GdReH9 (space group P63/mmc)
functional: r2SCAN shifted to the HSE06 gap
absorption threshold for vertical transitions at α = 10 μm⁻¹: 0.77 eV
ideal solar cell efficiency for a 0.5 μm thick absorber with direct absorption only: 17.0 %